crystal & symmetry & case & theory & remark & result \\
\hline
rhombohedral BiCr$_{3}$(BO$_{3}$)$_{4}$ & R32 & at 600 K & r2SCAN+U & - & lattice thermal conductivity κ$_{L}$ 4.6 W m⁻¹ K⁻¹; monoisotopic lattice thermal conductivity 4.6 W m⁻¹ K⁻¹; polycrystalline lattice thermal conductivity (100 nm grain size) 3.8 W m⁻¹ K⁻¹; lattice thermal diffusivity (D$_{lat}$) 1.3 mm²/s; isochoric heat capacity per unit volume 3.54 MJ/(m³ K); specific-heat-weighted anharmonic phonon linewidth in percent of frequency 2.3 \\
ZnVSiO5 & P-1 & at 300 K & r2SCAN+U & - & lattice thermal conductivity κ$_{L}$ in the a direction 4.4 W m⁻¹ K⁻¹; lattice thermal conductivity κ$_{l}$ in the b direction 4.4 W m⁻¹ K⁻¹; lattice thermal conductivity κ$_{l}$ in the c direction 4.3 W m⁻¹ K⁻¹ \\
monoclinic LaTaO$_{4}$ & C2/c & at 600 K & DFT-r2SCAN & - & lattice thermal conductivity κ$_{L}$ in the a direction 2.3 W m⁻¹ K⁻¹; lattice thermal conductivity κ$_{l}$ in the b direction 1.8 W m⁻¹ K⁻¹; lattice thermal conductivity κ$_{l}$ in the c direction 2.5 W m⁻¹ K⁻¹ \\
trigonal YCuSe$_{2}$ & P3m1 & at 300 K & DFT-r2SCAN & - & lattice thermal conductivity κ$_{L}$ in the a direction 3.7 W m⁻¹ K⁻¹; lattice thermal conductivity κ$_{l}$ in the b direction 3.7 W m⁻¹ K⁻¹; lattice thermal conductivity κ$_{l}$ in the c direction 2.7 W m⁻¹ K⁻¹ \\
tetragonal ordered MgTe$_{0.5}$S$_{0.5}$ & I$\bar{4}$2d & at 300 K & r2SCAN+rVV10 & - & lattice thermal conductivity κ$_{L}$ in the a direction 8.5 W m⁻¹ K⁻¹; lattice thermal conductivity κ$_{l}$ in the b direction 8.5 W m⁻¹ K⁻¹; lattice thermal conductivity κ$_{l}$ in the c direction 8.2 W m⁻¹ K⁻¹ \\
Sc2IrO6 & P42/mnm & at 300 K & DFT-r2SCAN & - & lattice thermal conductivity κ$_{L}$ in the a direction 13 W m⁻¹ K⁻¹; lattice thermal conductivity κ$_{l}$ in the b direction 13 W m⁻¹ K⁻¹; lattice thermal conductivity κ$_{l}$ in the c direction 14 W m⁻¹ K⁻¹ \\
tetragonal La$_{2}$MnAgAs$_{2}$O$_{2}$ & P$\bar{4}$m2 & at 600 K & DFT-r2SCAN & metallic, and in good metals electrons carry most of the heat; the lattice part leaves out scattering by electrons, so may be too high & lattice thermal conductivity κ$_{L}$ in the a direction 2.1 W m⁻¹ K⁻¹; lattice thermal conductivity κ$_{l}$ in the b direction 2.1 W m⁻¹ K⁻¹; lattice thermal conductivity κ$_{l}$ in the c direction 0.72 W m⁻¹ K⁻¹ \\
triclinic MgGa$_{2}$TeSe$_{3}$ & P1 & at 300 K & r2SCAN+rVV10 & - & lattice thermal conductivity κ$_{L}$ in the a direction 5.3 W m⁻¹ K⁻¹; lattice thermal conductivity κ$_{l}$ in the b direction 5.3 W m⁻¹ K⁻¹; lattice thermal conductivity κ$_{l}$ in the c direction 7.3 W m⁻¹ K⁻¹ \\